formula & space group & method & result \\
\hline
SnNiCuAu & Pmn2₁, orthorhombic & LDA & conventional cell volume 115.8 Å³; number of formula units Z 2; volume per atom 14.47 Å³ \\
zinc-blende indium phosphide & - & B3LYP & conventional cell volume (8 atoms) 214.2 Å³; volume per atom 26.78 Å³ \\
TlLu2CuS4 & R3m & r2SCAN+rVV10 & conventional cell volume (hexagonal axes, Z = 3) 523.7 Å³ \\
IrRuSrP₂ & I4̄m2, tetragonal & r²SCAN & conventional cell volume 186.8 Å³; number of atoms in the cell 10 \\